Simulation summary

LiSnSb in F-43m; r2SCAN; volume of the conventional unit cell 289.2 Å³; number of formula units Z 4